DFT results

Within DFT-r2SCAN, C2IrTa4 (Cmcm, #63) is found to have an E_above_hull of 62 meV/atom, a cohesive energy of the solid of 8.39 eV per atom, a DOS at the Fermi level of 0.50 per eV per atom, a γ_band of 8.26 mJ/(mol K²), a ρ of 16.05 g/cm³ and a SOC-corrected formation energy of -0.654 eV per atom.
Within DFT-r2SCAN, AgPt2V (P4/mmm, #123) is found to have an E_above_hull of 46 meV/atom, a cohesive energy of the solid of 5.14 eV per atom, a DOS at the Fermi level of 0.73 per eV per atom, a γ_band of 6.84 mJ/(mol K²), a ρ of 14.93 g/cm³ and a SOC-corrected formation energy of -0.399 eV per atom.
FeH4Pu (Cmcm, #63) was studied in DFT-r2SCAN, where its E_above_hull equals 60 meV/atom, its cohesive energy of the solid equals 3.21 eV per atom, its DOS at the Fermi level equals 0.09 per eV per atom, its γ_band equals 1.26 mJ/(mol K²), its ρ equals 9.48 g/cm³ and its SOC-corrected formation energy equals -0.325 eV per atom.
Pd5Al2Ge (Pbam) was studied in DFT-r2SCAN, where its E_above_hull equals 42 meV/atom, its cohesive energy of the solid equals 4.64 eV per atom, its DOS at the Fermi level equals 0.37 per eV per atom, its γ_band equals 6.96 mJ/(mol K²) and its ρ equals 9.39 g/cm³.
Within DFT-r2SCAN, La2Pd5Sn2 (P4/mmm) is found to have an E_above_hull of 79 meV/atom, a cohesive energy of the solid of 4.66 eV per atom, a DOS at the Fermi level of 0.47 per eV per atom, a γ_band of 10.08 mJ/(mol K²), a ρ of 9.09 g/cm³ and a SOC-corrected formation energy of -0.779 eV per atom.
CuGa3Ge2Y3 (P-62m, #189) was studied in DFT-r2SCAN, where its E_above_hull equals 59 meV/atom, its cohesive energy of the solid equals 4.33 eV per atom, its DOS at the Fermi level equals 0.35 per eV per atom, its γ_band equals 7.47 mJ/(mol K²) and its ρ equals 6.45 g/cm³.
Within DFT-r2SCAN, Ag6Al2Zn (C2/c, #15) is found to have an E_above_hull of 55 meV/atom, a cohesive energy of the solid of 2.88 eV per atom, a DOS at the Fermi level of 0.22 per eV per atom, a γ_band of 4.68 mJ/(mol K²) and a ρ of 8.60 g/cm³.
Within DFT-r2SCAN, YTi2In4 (I4/mmm) is found to have an E_above_hull of 11 meV/atom, a cohesive energy of the solid of 3.69 eV per atom, a DOS at the Fermi level of 0.53 per eV per atom, a γ_band of 8.82 mJ/(mol K²) and a ρ of 6.96 g/cm³.
Within r2SCAN+U, CoMn2O9Sr3 (C2/m, #12) is found to have an E_above_hull of 49 meV/atom, a DOS at the Fermi level of 0.25 per eV per atom, a γ_band of 8.8 mJ/(mol K²) and a ρ of 5.62 g/cm³.
Within DFT-r2SCAN, Ti8Co3Ag (P4/mmm) is found to have an E_above_hull of 9 meV/atom, a cohesive energy of the solid of 4.75 eV per atom, a DOS at the Fermi level of 0.67 per eV per atom, a γ_band of 19.0 mJ/(mol K²) and a ρ of 6.12 g/cm³.
Within DFT-r2SCAN, MnRu2Zn (P4/mmm, #123) is found to have an E_above_hull of 49 meV/atom, a cohesive energy of the solid of 4.39 eV per atom, a DOS at the Fermi level of 0.44 per eV per atom, a γ_band of 4.12 mJ/(mol K²) and a ρ of 10.08 g/cm³.
Al20LaTi2 (Fd-3m, #227) was studied in DFT-r2SCAN, where its E_above_hull equals 0.0 meV/atom, its cohesive energy of the solid equals 3.95 eV per atom, its DOS at the Fermi level equals 0.31 per eV per atom, its γ_band equals 17.0 mJ/(mol K²) and its ρ equals 3.27 g/cm³.